Computed values

Crystal & Symmetry & Method & Volume of the unit cell [Å³] & Number of formula units Z \\
\hline
Sc2Ga5Sn & P4/mmm & r²SCAN & 145.9 & 1 \\